r2SCAN gives gamma-NaAlO$_{2}$ a B/G of 2.00, a longitudinal sound velocity v$_{L}$ of 7.23 km s⁻¹, a sound velocity v$_{T}$ (shear mode) of 3.96 km s⁻¹, a mean acoustic wave velocity of 4.41 km s⁻¹, a Debye characteristic temperature of 568 K and a minimum lattice thermal conductivity of 1.6 W/m-K.